compound & space group & functional & remark & result \\
\hline
lead selenide & #139 & rev-vdW-DF2 & - & cell volume (4 atoms) 117.4 Å³; volume per atom 29.35 Å³ \\
In4AsN3 & #215 & GFN1-xTB (tight binding) & - & cell volume (Z = 1) 155.4 Å³ \\
AgBiP2S6 & P-1 & r2SCAN+rVV10 & - & conventional cell volume 437.6 Å³; number of atoms in the cell 20 \\
TlVOF4 & #14 & r2SCAN+rVV10 & - & unit cell volume (28 atoms) 412.2 Å³ \\
Cr3Co & Immm & MACE-MPA-0 (machine-learned potential) & - & unit-cell volume (Z = 2) 91.48 Å³ \\
MnP-type palladium monosilicide & - & SevenNet-0 (machine-learned potential) & doubtful: it relaxed to a cell whose proportions differ from the given one's by over 8% & unit cell volume (8 atoms) 118.5 Å³ \\
Ta3Ga & #123 & r2SCAN+SOC & - & conventional cell volume (4 atoms) 68.34 Å³; volume per atom 17.08 Å³ \\
Cd5ZnP2BiAs & #38 & PET-MAD-S 1.6 (machine-learned potential) & - & conventional cell volume 512.4 Å³; number of atoms in the cell 20 \\
La2CoPtC & P4/mmm & MACE-MPA-0 (machine-learned potential) & - & volume of the unit cell (5 atoms) 100.5 Å³ \\
NaWO2N & #19 & r2SCAN+rVV10 & - & volume of the conventional unit cell (20 atoms) 230.0 Å³; volume per atom 11.50 Å³ \\
BeZnS2 & P3m1 & WC & - & unit cell volume (Z = 1) 66.86 Å³; volume per atom 16.71 Å³ \\
CsNbCl3 & #194 & DFT (PBE) & - & conventional cell volume (10 atoms) 318.8 Å³ \\
TiMoS4 & P-6m2 & PBE+D3(BJ) & - & cell volume (Z = 1) 106.4 Å³ \\
Ga2AsSb & #46 & DFT (PBE) & - & cell volume V 859.3 Å³; number of formula units Z 8 \\
TlOCN & #46 & DFT (r2SCAN) & - & volume of the unit cell (16 atoms) 283.7 Å³ \\
zincblende lead telluride & - & DFT (r2SCAN) & - & unit cell volume (8 atoms) 386.5 Å³ \\